DFT results

Cu2Au2Zn3 (R-3m) | DFT (r2SCAN) | bandwidth of hyperbolic dispersion: 0.00 eV | interband ε_2 averaged over 800–2500 nm: 16
NiCu5Al6 (Cmmm) | DFT (r2SCAN) | bandwidth of hyperbolic dispersion: 0.00 eV | interband ε_2 averaged over 800–2500 nm: 35
Ti2Ta2Nb3 (C2/m) | DFT (r2SCAN) | bandwidth of hyperbolic dispersion: 0.00 eV | interband ε_2 averaged over 800–2500 nm: 58
Cu6InGe (P-6m2) | DFT (r2SCAN) | bandwidth of hyperbolic dispersion: 0.00 eV | interband ε_2 averaged over 800–2500 nm: 29
V3Ru7 (Immm) | DFT (r2SCAN) | bandwidth of hyperbolic dispersion: 0.00 eV | interband ε_2 averaged over 800–2500 nm: 77
Ni8ZnSi2 (C2/m) | DFT (r2SCAN) | bandwidth of hyperbolic dispersion: 0.00 eV | interband ε_2 averaged over 800–2500 nm: 43
Sc3Cu2Ga4 (C2/m) | DFT (r2SCAN) | bandwidth of hyperbolic dispersion: 0.00 eV | interband ε_2 averaged over 800–2500 nm: 32
D019 Fe3Ga (P63/mmc) | DFT (r2SCAN) | bandwidth of hyperbolic dispersion: 0.00 eV | interband ε_2 averaged over 800–2500 nm: 33
eta-Ti3N2 (R-3m) | DFT (r2SCAN) | bandwidth of hyperbolic dispersion: 0.00 eV | interband ε_2 averaged over 800–2500 nm: 41
Ba3Ag11 (Immm) | DFT (r2SCAN) | bandwidth of hyperbolic dispersion: 0.00 eV | interband ε_2 averaged over 800–2500 nm: 35
Y3Ru2Ge (P4/mmm) | DFT (r2SCAN) | bandwidth of hyperbolic dispersion: 0.00 eV | interband ε_2 averaged over 800–2500 nm: 32
Mg2Ag5Ga4 (Immm) | DFT (r2SCAN) | bandwidth of hyperbolic dispersion: 0.00 eV | interband ε_2 averaged over 800–2500 nm: 49
Ni2IrZn6 (P-3m1) | DFT (r2SCAN) | bandwidth of hyperbolic dispersion: 0.00 eV | interband ε_2 averaged over 800–2500 nm: 42
Sr2Ir3ZnSn4 (P-4m2) | DFT (r2SCAN) | bandwidth of hyperbolic dispersion: 0.00 eV | interband ε_2 averaged over 800–2500 nm: 39
La8As3Te4S (R-3m) | r2SCAN+rVV10 | bandwidth of hyperbolic dispersion: 0.00 eV | interband ε_2 averaged over 800–2500 nm: 9.5
Y4AuSeS2 (P2/m) | DFT (r2SCAN) | bandwidth of hyperbolic dispersion: 0.00 eV | interband ε_2 averaged over 800–2500 nm: 24